Simulation summary

We ran DFT-r2SCAN on nickel gallium germanide (Ni$_{7}$GaGe$_{2}$) in I4/mmm, no. 139 and found that its real permittivity ε′ at 633 nm is -8.9 and its ε″(633 nm) is 17. When the La-Ni-Bi compound La$_{3}$Ni$_{3}$Bi$_{4}$ in I$\bar{4}$3d, no. 220 is calculated with DFT-r2SCAN, the real permittivity ε′ at 633 nm is 12 and the ε″(633 nm) is 17. When the Zr-Rh-Ga compound Zr$_{2}$RhGa$_{8}$ in P4/mmm, no. 123 is calculated with DFT-r2SCAN, the real permittivity ε′ at 633 nm is -0.87 and the ε″(633 nm) is 22. When the Hf-Tc-Ir compound Hf$_{2}$TcIr in Fm$\bar{3}$m, no. 225 is calculated with DFT-r2SCAN, the real permittivity ε′ at 633 nm is 16 and the ε″(633 nm) is 27.